Calculations on Cu3Au-type TaIr3 with vdW-DF-cx yield a cell volume (4 atoms) of 58.88 Å³ and a volume per atom of 14.72 Å³.
With SevenNet-l3i5 (machine-learned potential), we obtain for Hf2Zr3S10 (C2/m) a volume of the conventional unit cell of 591.3 Å³ and a number of formula units Z of 2.
Calculations on PuSi (Pnma) with r²SCAN yield a volume of the conventional unit cell (8 atoms) of 179.3 Å³.
With r2SCAN+U, we obtain for Sr3YCr2O8 (P1) a volume of the unit cell (14 atoms) of 179.6 Å³.
Calculations on Fe2Pt5Ni3 (P4/mmm) with EAM (force field) yield a cell volume V (Z = 1) of 126.9 Å³.
With optB88-vdW, we obtain for CaCl4 (P-1) a unit cell volume of 256.7 Å³, a number of formula units Z of 2 and a volume per atom of 25.67 Å³.
Calculations on cubic perovskite BaNbO3 with MS2 yield a conventional cell volume (5 atoms) of 69.92 Å³.
Calculations on TbAu2Al2 (P4/nmm) with r²SCAN yield a unit cell volume of 194.4 Å³ and a number of formula units Z of 2.
With r2SCAN+rVV10, we obtain for K5PPo (P4/mmm) a volume of the conventional unit cell of 262.5 Å³ and a number of atoms in the cell of 7.
With PBE+D3, we obtain for wurtzite AlN (P63mc) a unit-cell volume of 42.19 Å³ and a number of atoms in the cell of 4.
With r2SCAN+rVV10, we obtain for Bi2O2Te (I4/mmm) a unit cell volume of 200.3 Å³ and a number of formula units Z of 2.
With Stillinger-Weber (force field), we obtain for ordered HgTe0.5Se0.5 (P-4m2) a volume of the unit cell of 123.3 Å³ and a number of atoms in the cell of 4.
Calculations on CdRhO3 (R-3) with r²SCAN yield a volume of the conventional unit cell (hexagonal axes) of 362.7 Å³, a number of atoms in the cell of 30 and a volume per atom of 12.09 Å³.
With GGA-PBEsol, we obtain for MnRuPt2Ni2 (P2/m) a unit cell volume of 76.57 Å³ and a number of atoms in the cell of 6.
With r²SCAN, we obtain for Sr3CrN3 (P63/m) a conventional cell volume of 273.7 Å³, a number of formula units Z of 2 and a volume per atom of 19.55 Å³.
Calculations on FrK2I2Br (Cm) with GGA-PBEsol yield a unit cell volume of 1078 Å³, a number of formula units Z of 4 and a volume per atom of 44.93 Å³.